monoclinic BrOSr (C2/m, #12) | mBEEF (remark: doubtful) | m_e*: 1.75 m_e
tetragonal Co2CuGe3 (P4/mmm, #123) | DFT-r2SCAN | maximum magnetic moment on an individual atom: 0.85 μB | volume magnetization μ_0M: 0.00 T | magnitude of the spin polarization at the Fermi level: 0.00 % | FM stabilisation energy against the most favourable competing order: -9 meV per magnetic atom